First-principles data

We ran r²SCAN on Sr2Fe3O3Se2 in Pbam, No. 55 and found that its Pugh's ratio B/G is 1.96, its longitudinal sound velocity is 4.96 km/s, its transverse sound velocity is 2.73 km/s, its average speed of sound is 3.04 km/s, its θ_D is 361 K and its minimum phonon thermal conductivity is 0.92 W m-1 K-1. We ran r²SCAN on Sc2GaS in Cmcm, No. 63 (remark: metallic, and in good metals electrons carry most of the heat) and found that its Pugh's ratio B/G is 1.55, its longitudinal sound velocity is 6.40 km/s, its transverse sound velocity is 3.77 km/s, its average speed of sound is 4.18 km/s, its θ_D is 469 K and its minimum phonon thermal conductivity is 1.1 W m-1 K-1. When Ag2HgGeTeS3 in Cm, No. 8 is calculated with r2SCAN+rVV10, the Pugh's ratio B/G is 3.29, the longitudinal sound velocity is 3.36 km/s, the transverse sound velocity is 1.56 km/s, the average speed of sound is 1.76 km/s, the θ_D is 181 K and the minimum phonon thermal conductivity is 0.43 W m-1 K-1. When K6CoS4 in P63mc, No. 186 is calculated with r2SCAN+rVV10, the Pugh's ratio B/G is 2.01, the longitudinal sound velocity is 4.44 km/s, the transverse sound velocity is 2.43 km/s, the average speed of sound is 2.70 km/s, the θ_D is 265 K and the minimum phonon thermal conductivity is 0.56 W m-1 K-1. We ran r²SCAN on CaZrGeO5 in P-1, No. 2 and found that its Pugh's ratio B/G is 1.88, its longitudinal sound velocity is 6.53 km/s, its transverse sound velocity is 3.64 km/s, its average speed of sound is 4.06 km/s, its θ_D is 510 K and its minimum phonon thermal conductivity is 1.4 W m-1 K-1. When potassium hexachloromanganate(II) in Im-3m, No. 229 is calculated with r2SCAN+U+rVV10, the Pugh's ratio B/G is 1.50, the longitudinal sound velocity is 3.75 km/s, the transverse sound velocity is 2.23 km/s, the average speed of sound is 2.46 km/s, the θ_D is 234 K and the minimum phonon thermal conductivity is 0.46 W m-1 K-1. We ran r²SCAN on MoRh6Ir2 in C2/m, No. 12 (remark: metallic, and in good metals electrons carry most of the heat) and found that its Pugh's ratio B/G is 1.74, its longitudinal sound velocity is 6.09 km/s, its transverse sound velocity is 3.47 km/s, its average speed of sound is 3.86 km/s, its θ_D is 477 K and its minimum phonon thermal conductivity is 1.2 W m-1 K-1. When Ba2Ni2ClF7 in P21/m, No. 11 is calculated with r2SCAN+U, the Pugh's ratio B/G is 2.12, the longitudinal sound velocity is 4.69 km/s, the transverse sound velocity is 2.52 km/s, the average speed of sound is 2.82 km/s, the θ_D is 336 K and the minimum phonon thermal conductivity is 0.87 W m-1 K-1. We ran r²SCAN on Hf5P6 in C2/m, No. 12 (remark: metallic, and in good metals electrons carry most of the heat) and found that its Pugh's ratio B/G is 1.42, its longitudinal sound velocity is 5.12 km/s, its transverse sound velocity is 3.08 km/s, its average speed of sound is 3.41 km/s, its θ_D is 379 K and its minimum phonon thermal conductivity is 0.88 W m-1 K-1. When FeCo7 in P4/mmm, No. 123 is calculated with r²SCAN (remark: metallic, and in good metals electrons carry most of the heat), the Pugh's ratio B/G is 2.31, the longitudinal sound velocity is 6.07 km/s, the transverse sound velocity is 3.18 km/s, the average speed of sound is 3.55 km/s, the θ_D is 477 K and the minimum phonon thermal conductivity is 1.4 W m-1 K-1. We ran r²SCAN on Sc6As2P3Se in C2/m, No. 12 (remark: metallic, and in good metals electrons carry most of the heat) and found that its Pugh's ratio B/G is 1.43, its longitudinal sound velocity is 6.71 km/s, its transverse sound velocity is 4.04 km/s, its average speed of sound is 4.46 km/s, its θ_D is 493 K and its minimum phonon thermal conductivity is 1.1 W m-1 K-1. We ran r²SCAN on Sc4Ni2PdZn in R-3m, No. 166 (remark: metallic, and in good metals electrons carry most of the heat) and found that its Pugh's ratio B/G is 3.13, its longitudinal sound velocity is 5.17 km/s, its transverse sound velocity is 2.45 km/s, its average speed of sound is 2.76 km/s, its θ_D is 320 K and its minimum phonon thermal conductivity is 0.85 W m-1 K-1. We ran r2SCAN+rVV10 on Cu3AlTe4 in I-42m, No. 121 (remark: metallic, and in good metals electrons carry most of the heat) and found that its Pugh's ratio B/G is 4.45, its longitudinal sound velocity is 3.70 km/s, its transverse sound velocity is 1.54 km/s, its average speed of sound is 1.74 km/s, its θ_D is 175 K and its minimum phonon thermal conductivity is 0.43 W m-1 K-1. We ran r2SCAN+rVV10 on Rb5Te3 in I4/m, No. 87 and found that its Pugh's ratio B/G is 1.71, its longitudinal sound velocity is 2.68 km/s, its transverse sound velocity is 1.53 km/s, its average speed of sound is 1.70 km/s, its θ_D is 146 K and its minimum phonon thermal conductivity is 0.27 W m-1 K-1. We ran r2SCAN+rVV10 on Ba3AsN in Pm-3m, No. 221 and found that its Pugh's ratio B/G is 1.48, its longitudinal sound velocity is 3.98 km/s, its transverse sound velocity is 2.37 km/s, its average speed of sound is 2.63 km/s, its θ_D is 248 K and its minimum phonon thermal conductivity is 0.49 W m-1 K-1. When La4YCu5 in P4/mmm, No. 123 is calculated with r²SCAN (remark: metallic, and in good metals electrons carry most of the heat), the Pugh's ratio B/G is 2.53, the longitudinal sound velocity is 3.66 km/s, the transverse sound velocity is 1.86 km/s, the average speed of sound is 2.08 km/s, the θ_D is 217 K and the minimum phonon thermal conductivity is 0.50 W m-1 K-1. When Er5S7 in C2/m, No. 12 is calculated with r²SCAN (remark: metallic, and in good metals electrons carry most of the heat), the Pugh's ratio B/G is 1.96, the longitudinal sound velocity is 4.69 km/s, the transverse sound velocity is 2.58 km/s, the average speed of sound is 2.88 km/s, the θ_D is 306 K and the minimum phonon thermal conductivity is 0.70 W m-1 K-1. We ran r2SCAN+U on CaMg30NiO32 in P4/mmm, No. 123 and found that its Pugh's ratio B/G is 1.27, its longitudinal sound velocity is 9.59 km/s, its transverse sound velocity is 5.94 km/s, its average speed of sound is 6.55 km/s, its θ_D is 923 K and its minimum phonon thermal conductivity is 2.7 W m-1 K-1. We ran r²SCAN on Ba7Sn(BO3)6 in R-3, No. 148 and found that its Pugh's ratio B/G is 2.23, its longitudinal sound velocity is 4.68 km/s, its transverse sound velocity is 2.48 km/s, its average speed of sound is 2.77 km/s, its θ_D is 336 K and its minimum phonon thermal conductivity is 0.89 W m-1 K-1. When Ba2MnSi2O7 in P-421m, No. 113 is calculated with r2SCAN+U, the Pugh's ratio B/G is 2.31, the longitudinal sound velocity is 5.61 km/s, the transverse sound velocity is 2.94 km/s, the average speed of sound is 3.29 km/s, the θ_D is 391 K and the minimum phonon thermal conductivity is 1.0 W m-1 K-1. When BaCu(PO4)Cl in P212121, No. 19 is calculated with r²SCAN, the Pugh's ratio B/G is 1.86, the longitudinal sound velocity is 4.91 km/s, the transverse sound velocity is 2.75 km/s, the average speed of sound is 3.06 km/s, the θ_D is 364 K and the minimum phonon thermal conductivity is 0.93 W m-1 K-1. When La2Mg4IrAg in Amm2, No. 38 is calculated with r²SCAN (remark: metallic, and in good metals electrons carry most of the heat), the Pugh's ratio B/G is 2.76, the longitudinal sound velocity is 3.78 km/s, the transverse sound velocity is 1.87 km/s, the average speed of sound is 2.10 km/s, the θ_D is 217 K and the minimum phonon thermal conductivity is 0.50 W m-1 K-1. We ran r2SCAN+rVV10 on zirconium dichloride in P-1, No. 2 and found that its Pugh's ratio B/G is 1.46, its longitudinal sound velocity is 4.09 km/s, its transverse sound velocity is 2.45 km/s, its average speed of sound is 2.71 km/s, its θ_D is 281 K and its minimum phonon thermal conductivity is 0.61 W m-1 K-1. When Y6RhP2Se3 in C2/m is calculated with r²SCAN (remark: metallic, and in good metals electrons carry most of the heat), the Pugh's ratio B/G is 1.71, the longitudinal sound velocity is 5.13 km/s, the transverse sound velocity is 2.94 km/s, the average speed of sound is 3.27 km/s, the θ_D is 339 K and the minimum phonon thermal conductivity is 0.74 W m-1 K-1.